Calculated properties

r2SCAN gives cubic Pd8TaIn7 (Fd-3m, cubic) (distant dopant pair) (remark: doubtful) an E_int of the pair (< 0 for attraction) of 0.469 eV. r2SCAN+D3(BJ) gives TiIn7As5Sb3 (Cm) (middle pair) (remark: doubtful: it includes the strain energy of another functional's geometry) an E_int of the pair (< 0 for attraction) of 0.236 eV. r2SCAN+SOC predicts that PtAu5Zn2 (R3m) (middle pair) (remark: doubtful: it includes the strain energy of another functional's geometry) has an E_int of the pair (< 0 for attraction) of 0.204 eV.